DFT results

Q: What does r2SCAN give for CrRhIr in I4mm?
A: The main component Vzz of the EFG tensor at Cr is -1.73 ×10²¹ V/m², the quadrupole asymmetry parameter for chromium is 0.04, the Cr quadrupolar coupling constant CQ (absolute value) is 6.27 MHz, the highest ν_NQR(Cr) is 3.14 MHz, the main component Vzz of the EFG tensor at Rh is -0.92 ×10²¹ V/m² and the quadrupole asymmetry parameter for rhodium is 0.68.